DFT results

the study of a defect (r2SCAN, against HSE06's band edges, with one trapped carrier's self-interaction removed) predicts that Be on Al's site in LiAlTe2 [I-42d] has a defect formation energy for a midgap Fermi level, minimized over the allowed atomic chemical potentials of 0.01 eV. the study of a defect (r2SCAN, against HSE06's band edges) predicts that Ti_Al in Zn₂AlO₂N [Cmc2₁, #36] has a defect formation energy for a midgap Fermi level, minimized over the allowed atomic chemical potentials of -0.46 eV. the study of a defect (r2SCAN+rVV10, against HSE06's band edges) gives Asᵢ in BiIn₃S₄ [Cc, #9] a defect formation energy for a midgap Fermi level, minimized over the allowed atomic chemical potentials of 0.98 eV and an interstitial E_f at EF = Eg/2 (elemental chemical potential) of 0.69 eV. the study of a defect (r2SCAN+rVV10, against HSE06's band edges) gives Coᵢ in AgCuInGaTe₄ [I-4, #82] a defect formation energy for a midgap Fermi level, minimized over the allowed atomic chemical potentials of 1.93 eV and an interstitial E_f at EF = Eg/2 (elemental chemical potential) of 1.93 eV.